Simulation summary

Crystal & Symmetry & Method & Spectral width of the hyperbolic regime [eV] & Interband ε$_2$ averaged over 800–2500 nm \\
\hline
AlAu$_4$Mg$_3$Sr$_2$ & No. 115 & r2SCAN & 0.00 & 42 \\